MACE-MPA-0 (machine-learned potential) run on Ni3Pt4In (space group Pmmm) finished: conventional cell volume = 115.9 Å³, number of atoms in the cell = 8, volume per atom = 14.48 Å³
SCAN run on tetragonal Mo1 Ta2 W1 (space group P4mm) finished: conventional cell volume = 65.71 Å³, number of atoms in the cell = 4, volume per atom = 16.43 Å³
PET-MAD-S 1.6 (machine-learned potential) run on monoclinic Hf2 S8 Sn1 Zr1 (space group C2/m) finished: conventional cell volume (24 atoms) = 564.3 Å³
r2SCAN meta-GGA run on hexagonal B1 Ba1 O4 Y1 (space group P-6m2) finished: conventional cell volume (7 atoms) = 100.3 Å³, volume per atom = 14.33 Å³